Computed values

Na2Tb2ThCl12 (P1, triclinic) by r²SCAN+rVV10 => volume of the unit cell 395.9 Å³, number of atoms in the cell 17